DFT results

PdCu$_4$Zn$_4$ (space group I4/mmm) was studied in r2SCAN, where its quadrupole coupling size (Cu) equals 10.3 MHz, its highest NQR line (Cu) equals 5.41 MHz, its field gradient Vzz (Zn) equals 0.73 ×10²¹ V/m², its field gradient's asymmetry (Zn) equals 0.94, its quadrupole coupling size (Zn) equals 2.15 MHz and its highest NQR line (Zn) equals 0.574 MHz. ordered Mg$_{0.75}$Zn$_{0.25}$O (space group Pmmm) was studied in r2SCAN, where its mean phonon frequency (Mg) equals 344 cm-1, its mean phonon frequency (Zn) equals 184 cm-1 and its mean phonon frequency (O) equals 431 cm-1. VB (space group Pnma) was studied in PBEsol, where its electron-phonon coupling constant λ equals 0.155 and its electrons' mean free path at 300 K equals 16.45 nm. Within HSE06 + SOC, holes in Janus SnSeS (space group P3m1) is found to have a Seebeck coefficient at 900 K (doping 1e+18 per cm³) of 752 μV/K, a Seebeck coefficient at 900 K (doping 1e+19 per cm³) of 558 μV/K, a Seebeck coefficient at 900 K (doping 1e+20 per cm³) of 363 μV/K and a Seebeck coefficient at 900 K (doping 1e+21 per cm³) of 188 μV/K.